Task: estimate the r2SCAN with HSE06 band edges result for an As substitutional on Se (As(Se)) in β-gallium(III) selenide (4a site at x = 0.16, y = 0.08, z = 0.38, growth conditions giving the lowest defect formation energy) (remark: further charges may be stable).
Answer: formation energy with Fermi level in mid gap 0.55 eV

Q: What does r2SCAN with HSE06 band edges give for an O-site vacancy (V(O)) in pentabismuth heptaoxide nitrate (Bi5O7(NO3)) (P21/c) (4e (0.48, 0.74, 0.72), μi from equilibrium with the host's decomposition phases) (remark: further charges may be stable)?
A: The formation energy with Fermi level in mid gap is 2.29 eV.

Task: estimate the r2SCAN with HSE06 band edges result for a Pt-on-Mg antisite (Pt(Mg)) in double perovskite La2MgPtO6 (growth conditions giving the lowest defect formation energy).
Answer: formation energy with Fermi level in mid gap 2.25 eV

Task: estimate the r2SCAN with HSE06 band edges result for a Mg substitutional on Li (Mg(Li)) in LiBeN (P21/c) (growth conditions giving the lowest defect formation energy) (remark: further charges may be stable).
Answer: formation energy with Fermi level in mid gap 0.13 eV

Q: What does r2SCAN with HSE06 band edges give for a Mn substitutional on Li (Mn(Li)) in M-LiTa3O8 (growth conditions giving the lowest defect formation energy) (remark: further charges may be stable)?
A: The formation energy with Fermi level in mid gap is -1.92 eV.

Q: What does r2SCAN with HSE06 band edges give for a Pd-on-Li antisite (Pd(Li)) in Li2PdO2 (Immm) (growth conditions giving the lowest defect formation energy)?
A: The formation energy with Fermi level in mid gap is 1.54 eV.

Q: What does r2SCAN with HSE06 band edges give for a Nd substitutional on Y (Nd(Y)) in YAg2GaS4 (P1) (1a site at x = 0.86, y = 0.08, z = 0.44, growth conditions giving the lowest defect formation energy)?
A: The formation energy with Fermi level in mid gap is 0.10 eV.

Q: What does r2SCAN with HSE06 band edges give for Li vacancy in LiNbO2 (P63/mmc) (in the growth that favours it most)?
A: The formation energy with Fermi level in mid gap is -0.57 eV.

Q: What does r2SCAN with HSE06 band edges give for N on O's site in GeSi3O8 (P3221) (site 6c at 0.06 0.85 0.56, in the growth that favours it most) (remark: further charges may be stable)?
A: The formation energy with Fermi level in mid gap is 3.12 eV.

Task: estimate the r2SCAN+rVV10 with HSE06 band edges result for S vacancy in Ge2SeS (P21/m) (in the growth that favours it most).
Answer: formation energy with Fermi level in mid gap 1.80 eV

Task: estimate the r2SCAN+rVV10 with HSE06 band edges result for a Cu-on-Ga antisite (Cu(Ga)) in Cu3Ga3Te4Se2 (C2) (growth environment most conducive to this defect, lattice site 4c (0.21, 0.99, 0.47)).
Answer: formation energy with Fermi level in mid gap 0.15 eV

Task: estimate the r2SCAN+rVV10 with HSE06 band edges result for a Te-site vacancy (V(Te)) in Bi2WO4(TeO3)2 (C2/c) (growth conditions giving the lowest defect formation energy) (remark: further charges may be stable).
Answer: formation energy with Fermi level in mid gap 3.42 eV